DFT results

G0W0+BSE predicts that Al2KRbTe4 (P2/m) has a refractive index at 589 nm including excitonic effects of 2.343.

HSE06+BSE predicts that K2CdSnS4 (I-42m) (at 6 GPa) has a refractive index at 589 nm including excitonic effects of 2.543.

HSE06+BSE gives ilmenite-type ZnGeO3 (R-3) (+1.2% biaxial strain in the (0001) plane) a refractive index at 589 nm including excitonic effects of 2.013.

HSE06+BSE predicts that MgO2Zn (Pmmn) has a refractive index at 589 nm including excitonic effects of 1.957.

HSE06+BSE gives α-quartz germanium dioxide (+0.8% uniaxial strain along [1-100]) a refractive index at 589 nm including excitonic effects of 1.842. As measured, unstrained GeO2 (quartz, P3121) has a refractive index of 1.735.

HSE06+BSE gives AlO6ScY2 (C2/m) a refractive index at 589 nm including excitonic effects of 2.146.

HSE06+BSE gives MgTl2CdF6 (P4/mmm) (at 6 GPa) a refractive index at 589 nm including excitonic effects of 1.924.

G0W0+BSE predicts that Br4InK2Tl (P2/m) has a refractive index at 589 nm including excitonic effects of 2.004.

G0W0+BSE gives Cs3H6Rh (Fm-3m) a refractive index at 589 nm including excitonic effects of 1.980.

HSE06+BSE gives Hf2N2S (Immm) (-3.6% uniaxial strain along [010], other dimensions held) a refractive index at 589 nm including excitonic effects of 2.879.

HSE06+BSE gives NaCdIrH6 (F-43m) (on the lattice of NaMgIrH6) a refractive index at 589 nm including excitonic effects of 2.399.